* YPd$_{2}$Zn$_{5}$ (Immm, #71): r2SCAN optical reflectivity R at 450 nm 57 %, optical reflectivity R at 550 nm 74 %, optical reflectivity R at 633 nm 80 %, optical reflectivity R at 650 nm 81 %
* LaIrSi-type BaPtAs: r²SCAN+rVV10 optical reflectivity R at 450 nm 40 %, optical reflectivity R at 550 nm 41 %, optical reflectivity R at 633 nm 39 %, optical reflectivity R at 650 nm 38 %
* Pd8SnSi2 (C2/m): r2SCAN optical reflectivity R at 450 nm 51 %, optical reflectivity R at 550 nm 55 %, optical reflectivity R at 633 nm 57 %, optical reflectivity R at 650 nm 57 %
* CuAu6 (P4/mmm): r2SCAN optical reflectivity R at 450 nm 53 %, optical reflectivity R at 550 nm 60 %, optical reflectivity R at 633 nm 69 %, optical reflectivity R at 650 nm 72 %
* SrCuAu4Ga2 (R-3m): r2SCAN optical reflectivity R at 450 nm 60 %, optical reflectivity R at 550 nm 70 %, optical reflectivity R at 633 nm 75 %, optical reflectivity R at 650 nm 75 %
* La$_{8}$C$_{3}$NCl$_{4}$ (R-3m, #166): r2SCAN optical reflectivity R at 450 nm 20 %, optical reflectivity R at 550 nm 17 %, optical reflectivity R at 633 nm 23 %, optical reflectivity R at 650 nm 25 %
* Y$_{8}$BSe$_{3}$S$_{4}$ (R-3m, #166): r2SCAN optical reflectivity R at 450 nm 16 %, optical reflectivity R at 550 nm 32 %, optical reflectivity R at 633 nm 45 %, optical reflectivity R at 650 nm 47 %
* B2 TiRh: r2SCAN optical reflectivity R at 450 nm 44 %, optical reflectivity R at 550 nm 41 %, optical reflectivity R at 633 nm 38 %, optical reflectivity R at 650 nm 37 %
* La2Rh3Ir2B4 (Fmmm): r2SCAN optical reflectivity R at 450 nm 43 %, optical reflectivity R at 550 nm 47 %, optical reflectivity R at 633 nm 50 %, optical reflectivity R at 650 nm 51 %
* PrNiSi2 (Cmcm): r2SCAN optical reflectivity R at 450 nm 46 %, optical reflectivity R at 550 nm 48 %, optical reflectivity R at 633 nm 50 %, optical reflectivity R at 650 nm 50 %
* NpMn$_{2}$ (Fd-3m, #227): r2SCAN optical reflectivity R at 450 nm 53 %, optical reflectivity R at 550 nm 62 %, optical reflectivity R at 633 nm 72 %, optical reflectivity R at 650 nm 71 %
* Pd$_{2}$AgAs (P4/mmm, #123): r2SCAN optical reflectivity R at 450 nm 52 %, optical reflectivity R at 550 nm 56 %, optical reflectivity R at 633 nm 63 %, optical reflectivity R at 650 nm 64 %
* Zr3TcZn2 (P4/mmm, No. 123): r2SCAN optical reflectivity R at 450 nm 51 %, optical reflectivity R at 550 nm 52 %, optical reflectivity R at 633 nm 54 %, optical reflectivity R at 650 nm 53 %
* TaGeAs (P4/nmm, #129): r2SCAN optical reflectivity R at 450 nm 49 %, optical reflectivity R at 550 nm 47 %, optical reflectivity R at 633 nm 48 %, optical reflectivity R at 650 nm 47 %
* Pt6CuSb (P4/mmm): r2SCAN optical reflectivity R at 450 nm 64 %, optical reflectivity R at 550 nm 65 %, optical reflectivity R at 633 nm 67 %, optical reflectivity R at 650 nm 67 %
* Sr2CuIO6 (I4/m): r2SCAN optical reflectivity R at 450 nm 5 %, optical reflectivity R at 550 nm 21 %, optical reflectivity R at 633 nm 25 %, optical reflectivity R at 650 nm 26 %
* LaPd$_{4}$Pt$_{2}$ (I4/mmm, #139): r2SCAN optical reflectivity R at 450 nm 52 %, optical reflectivity R at 550 nm 52 %, optical reflectivity R at 633 nm 55 %, optical reflectivity R at 650 nm 55 %
* ReCl$_{6}$ (rhenium hexachloride) (R-3, #148): r²SCAN+rVV10 optical reflectivity R at 450 nm 34 %, optical reflectivity R at 550 nm 39 %, optical reflectivity R at 633 nm 34 %, optical reflectivity R at 650 nm 33 %
* HfZr4Ru5 (P4/mmm): r2SCAN optical reflectivity R at 450 nm 48 %, optical reflectivity R at 550 nm 50 %, optical reflectivity R at 633 nm 53 %, optical reflectivity R at 650 nm 54 %
* Zr6ON (R32): r2SCAN optical reflectivity R at 450 nm 51 %, optical reflectivity R at 550 nm 52 %, optical reflectivity R at 633 nm 53 %, optical reflectivity R at 650 nm 53 %
* ZrMn$_{2}$Ga$_{5}$ (I4/mmm, #139): r2SCAN optical reflectivity R at 450 nm 54 %, optical reflectivity R at 550 nm 57 %, optical reflectivity R at 633 nm 57 %, optical reflectivity R at 650 nm 57 %
* Y$_{3}$Ir$_{8}$Zn (R3m, #160): r2SCAN optical reflectivity R at 450 nm 65 %, optical reflectivity R at 550 nm 70 %, optical reflectivity R at 633 nm 70 %, optical reflectivity R at 650 nm 69 %
* SrRh6Sb3As (P-6m2): r2SCAN optical reflectivity R at 450 nm 49 %, optical reflectivity R at 550 nm 52 %, optical reflectivity R at 633 nm 51 %, optical reflectivity R at 650 nm 50 %
* Mg$_{6}$GaSn (Amm2, #38): r2SCAN optical reflectivity R at 450 nm 84 %, optical reflectivity R at 550 nm 83 %, optical reflectivity R at 633 nm 84 %, optical reflectivity R at 650 nm 84 %